First-principles data

compound & space group & case & theory & remark & result \\
\hline
K$_2$HSCl & P2$_1$/m & on the lattice of K2HSBr & DFT-PBEsol & - & static permittivity 7.3 \\
RhSb$_3$Se$_3$S$_5$ & Cm & - & rMS-RPBEl & - & density of states within about 0.4 eV of the Fermi level 0.382 states/eV per atom \\
a-Ge–Sb–Se–S (27 at.% Ge, 21 at.% Sb, 13 at.% Se and 39 at.% S) & - & - & r2SCAN with HSE06's shift & a learned potential made the glass & refractive index at 1550 nm 3.287 \\
BaGeIrO$_6$ & P312 & - & DFT-r2SCAN & - & mean electron mass 1.90 m_e \\
a-AlSiO (atomic ratio Al:Si:O = 25:12.5:62.5) & - & Nb$_{\mathrm{Al}}$ defect, mean over sites & DFT-r2SCAN & the same calculation in HSE06 failed its lab check; a learned potential made the glass & transition level above valence band (+2/+1) 1.57 eV; transition level above valence band (+1/0) 2.85 eV; transition level above valence band (0/-1) 3.65 eV; transition level above valence band (+1/-1) 3.25 eV \\
C$_{17}$H$_{15}$ClO$_2$ & P2$_1$ & - & r2SCAN+rVV10 shifted to the HSE06 gap & - & calculated onset above band gap 0.04 eV; onset of direct absorption at 10 per μm 2.79 eV; direct absorption at 589 nm 0.00 per μm; efficiency of an ideal solar cell 0.5 μm thick by direct absorption 7.4 % \\
brookite TiO2 & Pbca & interstitial Ti, in the growth that favours it most & r2SCAN with HSE06 band edges & further charges may be stable & formation energy with Fermi level in mid gap -4.52 eV \\
LaIr2GeSi & I4mm & - & PBEsol+SOC & - & electron phonon coupling lambda 0.30; three lowest branches share of lambda 28 %; superconducting temperature 0.00 K; superconducting temperature anisotropic 0.00 K; Sommerfeld coefficient with phonon enhancement 5.9 mJ/(K² mol of formula units); states of both spins at Fermi level 0.39 per eV per atom \\
Ba$_3$ZnON$_2$ & P4/mmm & H$_{\mathrm{i}}$ defect, in the growth that favours it most & r2SCAN with HSE06 band edges & - & formation energy with Fermi level at valence band top (charge -1) 2.10 eV \\
CrNi$_4$Au$_3$ & I4/mmm & - & PBEsol+DMFT & - & largest lasting moment of a d shell in the paramagnet 3.846 μB; largest instantaneous moment of a d shell 4.020 μB \\
Lu$_2$Cu$_2$SrPbS$_6$ & Amm2 & - & r2SCAN+SOC & - & hole mass (harmonic mean over directions) 1.192 m_e \\
Li$_4$FeHfO$_6$ & C2 & - & r2SCAN+U shifted to the HSE06 gap & - & calculated onset above band gap 0.30 eV; onset of direct absorption at 10 per μm 1.94 eV; efficiency of an ideal solar cell 0.5 μm thick by direct absorption 12.4 % \\
Ca$_2$IrSi$_2$ & P4/mbm & - & DFT-r2SCAN & - & mean Bader basin volume (Ca) 13.3 Å³; mean Bader basin volume (Ir) 28.9 Å³; mean Bader basin volume (Si) 20.7 Å³ \\
LaGa$_2$Al$_2$ & I4/mmm & - & DFT-r2SCAN & - & net moment 0.00 μB/atom \\
Zr3NbC4 & Cmmm & - & DFT-r2SCAN & metallic, and in good metals electrons carry most of the heat & electronic thermal conductivity by Wiedemann Franz at 300 K 37 W/(m K); bulk over shear modulus 1.32; longitudinal sound speed 8.58 km/s; transverse sound speed 5.27 km/s; mean sound speed 5.82 km/s; Debye temperature 745 K; minimum lattice thermal conductivity 2.0 W/(m K) \\
La$_2$PdAl & P4/mmm & - & DFT-r2SCAN & - & energy of formation -0.56 eV/atom \\
KCuTe & Cmcm & - & SevenNet-l3i5 (machine-learned potential) & doubtful: it relaxed to a cell whose proportions differ from the given one's by over 8% & energy of formation -0.52 eV/atom \\
orthorhombic calcium zirconium trioxide & Pnma & Zr$_{\mathrm{Ca}}$ defect & r2SCAN with HSE06 band edges & further charges may be stable & zero phonon line (hole capture at charge +1) 4.92 eV; relaxation energy (hole capture at charge +1) 1.04 eV; mean phonon energy (hole capture at charge +1) 61 meV; lower bound on the Huang Rhys factor (hole capture at charge +1) 17.0; classical barrier to nonradiative capture (hole capture at charge +1) 3.64 eV; emission peak if radiative (hole capture at charge +1) 3.88 eV \\
CrNpOSe2 & C2/m & - & DFT-r2SCAN & - & resistivity times mean free path along worst axis 395 ×10⁻¹⁶ Ω m²; spin polarisation of current 100 % \\
Hf$_4$CoSi & I422 & on the lattice of Ta4CoSi & DFT-HSE06 & - & calculated band gap 0.00 eV \\
SrTcF$_6$ & R$\bar{3}$m & - & DFT-r2SCAN & - & magnetisation 0.33 T \\
A-site-ordered spinel LiFeCr$_4$O$_8$ & - & at 600 K & r2SCAN+U & - & median free path (heat carriers) 79 nm; median speed (heat carriers) 4.0 km/s; median lifetime (heat carriers) 16 ps \\
I-4 Ni3P(110) on P213 FeSi(110) & - & - & r2SCAN+rVV10 with HSE06 band edges & this method failed a lab check: a barrier's change between two metals on one substrate & electron barrier 0.79 eV; hole barrier 0.66 eV \\
delafossite PtCoO$_2$(01$\bar{1}$2)/tetragonal ThOTe(001) interface & - & - & r2SCAN+rVV10 & - & shortest distance across 2.71 Å; interface dipole 0.287 eV \\
Sc2InYN4 & P2/m & - & DFT-PBEsol & doubtful: two programs disagree under PBEsol & mean electronic relative permittivity 10.13; long-wavelength refractive index (mean over directions) 3.183 \\
Fe3Al13 & R3c & - & DFT-r2SCAN & - & field gradient Vzz (Fe) 3.07 ×10²¹ V/m²; field gradient's asymmetry (Fe) 0.07 \\
Hf$_2$ZrGa & P4/mmm & - & DFT-r2SCAN & - & shear modulus 62.6 GPa; Young's modulus 158 GPa; Poisson ratio 0.26; density 10.7 g/cm³; hydrostatic bulk modulus 111 GPa; universal anisotropy index 0.59 \\
TlBaAsS4 & P21/m & - & r2SCAN+rVV10 shifted to the HSE06 gap & - & refractive index at long wavelengths 2.35; electronic permittivity 5.53; refractive index at 589 nm 2.49; birefringence at long wavelengths 0.089; birefringence at 589 nm 0.116; onset of direct absorption at 1 per μm 3.03 eV \\
ordered Hg$_{0.5}$Zn$_{0.5}$S & P$\bar{4}$m2 & S$_{\mathrm{Zn}}$ defect & r2SCAN with HSE06 band edges & - & transition level above valence band (+2/+1) 0.16 eV; transition level below conduction band (+2/+1) 1.37 eV; transition level above valence band (+1/0) 0.64 eV; transition level below conduction band (+1/0) 0.90 eV; transition level above valence band (0/-1) 1.43 eV; transition level below conduction band (0/-1) 0.11 eV \\
CrPd9Bi2 & P4/mmm & - & DFT-r2SCAN & - & mean Bader basin volume (Cr) 11.2 Å³; mean Bader basin volume (Pd) 16.5 Å³; mean Bader basin volume (Bi) 18.5 Å³ \\
Ho$_3$O$_3$(AsO$_4$) & C2/m & - & DFT-r2SCAN & - & shear modulus 53 GPa; Young's modulus 140 GPa \\
Ag$_3$Mg$_4$F$_{12}$ & Im$\bar{3}$ & - & DFT-r2SCAN & - & Curie temperature 2.8 K; mean field temperature 3.2 K; Curie Weiss temperature 3.2 K; magnon bandwidth 6.6 meV \\